Task: estimate the Boltzmann equation in the hybrid HSE06, with Sc's mass set to 128 result for CaSc2Te4 (space group P2/m, #10) (temperature: 300, mass of: Sc, mass: 128.0).
Answer: average κL at 300 K (HSE06 BTE, one element's mass modified) 2.72 W/(m·K), largest principal value of the HSE06 BTE lattice thermal conductivity tensor at 300 K after mass substitution on one element 3.52 W/(m·K), HSE06 Boltzmann-transport lattice thermal conductivity κl along the poorest-conducting direction at 300 K after mass substitution on one element 1.60 W/(m·K), ratio of maximum to minimum directional lattice thermal conductivity at 300 K from the Boltzmann transport equation with HSE06 and a modified atomic mass for one element 2.20, isotopically pure κ_lat at 300 K (orientational average, phonon BTE, HSE06, mass substitution on one element) 2.75 W/(m·K) and average fractional linewidth Γ/ω at T = 300 K from the HSE06 phonon BTE with a fictitious mass for one atomic species 1.54 %